Calculations on the Pt-Co-Cu compound PtCo2Cu3 (#187) with r2SCAN yield a volume of the unit cell (6 atoms) of 73.66 Å³.
Calculations on Pb2SeTe (R-3m) with LDA yield a volume of the unit cell (hexagonal axes, 12 atoms) of 364.2 Å³.
With r2SCAN, we obtain for the Y-Co-Au compound Y6CoAu2 (#14) a volume of the unit cell of 485.8 Å³ and a number of atoms in the cell of 18.
With r²SCAN+rVV10, we obtain for Rb3Ru2F9 (rubidium ruthenium fluoride) (#160) a volume of the unit cell (hexagonal axes) of 661.9 Å³ and a number of atoms in the cell of 42.
With PBEsol, we obtain for the Ir-Sn compound IrSn2 (#225) a volume of the unit cell (Z = 4) of 255.6 Å³.
With r2SCAN, we obtain for ScW2 (Fd-3m) a volume of the unit cell (24 atoms) of 441.4 Å³.
With r²SCAN+rVV10, we obtain for Rb2LiEuBr6 (rubidium lithium europium bromide) (#225) a volume of the unit cell (Z = 4) of 1312 Å³.
Calculations on Li3CrV2O6 (lithium chromium vanadium oxide) (#12) with r²SCAN+U+rVV10 yield a volume of the unit cell of 210.7 Å³ and a number of atoms in the cell of 24.
With revPBE+U, we obtain for Mg3ZnO4 (Pm-3m) a volume of the unit cell of 77.67 Å³ and a number of formula units Z of 1.
Calculations on CuGeSbSe (#160) with PBEsol yield a volume of the unit cell (hexagonal axes) of 287.8 Å³ and a number of atoms in the cell of 12.
With r2SCAN, we obtain for caesium azide (#12) a volume of the unit cell (8 atoms) of 169.3 Å³.
Calculations on ZnCdHgAsI3 (#6) with BEEF-vdW yield a volume of the unit cell (7 atoms) of 276.7 Å³.
Calculations on RbAu2Si2 (I4/mmm) with PBEsol yield a volume of the unit cell of 207.0 Å³ and a number of atoms in the cell of 10.
With PET-OMat-S (machine-learned potential), we obtain for Fe5Si (iron silicide) (#164) a volume of the unit cell (Z = 1) of 66.83 Å³.
Calculations on Ba3Ag2Sc2O5Te2 (#139) with r2SCAN yield a volume of the unit cell of 552.4 Å³, a number of formula units Z of 2 and a volume per atom of 19.73 Å³.
Calculations on LaYMg6 (R-3m) with r2SCAN yield a volume of the unit cell (hexagonal axes) of 609.4 Å³, a number of atoms in the cell of 24 and a volume per atom of 25.39 Å³.
With r2SCAN, we obtain for Mg4VO5 (magnesium vanadium oxide) (#12) a volume of the unit cell (20 atoms) of 188.4 Å³.
Calculations on Cu4Zn4AsP3 (#215) with PET-OMAD-S (machine-learned potential) yield a volume of the unit cell of 180.4 Å³, a number of atoms in the cell of 12 and a volume per atom of 15.03 Å³.
With HSE06, we obtain for Ag2ZnSnSe3S (#8) a volume of the unit cell of 411.6 Å³, a number of formula units Z of 2 and a volume per atom of 25.73 Å³.
With HSE06, we obtain for the Ta-Ni-Pt compound Ta6NiPt3 (#38) a volume of the unit cell (Z = 2) of 330.3 Å³ and a volume per atom of 16.52 Å³.
With r²SCAN+rVV10, we obtain for ordered In0.5Al0.5Se (#8) a volume of the unit cell of 425.8 Å³ and a number of atoms in the cell of 16.
With r2SCAN, we obtain for ZrTi3N4 (zirconium titanium nitride) (#221) a volume of the unit cell of 81.92 Å³, a number of formula units Z of 1 and a volume per atom of 10.24 Å³.
Calculations on RbKSi2H6 (#6) with PBE yield a volume of the unit cell of 179.7 Å³ and a number of formula units Z of 1.
With PET-OMAD-S (machine-learned potential), we obtain for CaY2TiP4 (P2/m) a volume of the unit cell of 161.9 Å³, a number of formula units Z of 1 and a volume per atom of 20.24 Å³.
With r2SCAN, we obtain for LiGeTe2 (#2) a volume of the unit cell of 703.7 Å³, a number of formula units Z of 6 and a volume per atom of 29.32 Å³.
With r2SCAN, we obtain for Zr8Si (I4/mmm) a volume of the unit cell (Z = 2) of 391.5 Å³.
With PBE, we obtain for beta-NbNO a volume of the unit cell (Z = 4) of 129.5 Å³.
With vdW-DF-C09, we obtain for the Rh-Co-Ni compound RhCo2Ni (#25) a volume of the unit cell (Z = 1) of 45.71 Å³.
Calculations on potassium auride oxide (#221) with PET-OMat-S (machine-learned potential) yield a volume of the unit cell (Z = 1) of 150.5 Å³.
Calculations on the Sc-Ti-Fe-Bi compound Sc3Ti3FeBi2 (#189) with MS0 (remark: doubtful) yield a volume of the unit cell (9 atoms) of 187.3 Å³ and a volume per atom of 20.81 Å³.
With HSE06, we obtain for the Sr-Pb-Bi compound SrPbBi2 (#123) a volume of the unit cell of 128.0 Å³ and a number of formula units Z of 1.
With r²SCAN+rVV10, we obtain for Cu2CSe3 (#74) a volume of the unit cell of 458.2 Å³ and a number of atoms in the cell of 24.